First-principles data

1. SrCd2As2 in P-3m1: MACE-MPA-0 (machine-learned potential) conventional cell volume (Z = 1) 132.3 Å³
2. barium lanthanum copper oxide BaLaCuO4 in #107: r²SCAN cell volume V 196.4 Å³, number of atoms in the cell 14
3. MgCu2GeSe4 in #121: HISS cell volume (16 atoms) 362.2 Å³
4. Ti2CN in C2/m: r²SCAN cell volume 157.4 Å³, number of formula units Z 4, volume per atom 9.840 Å³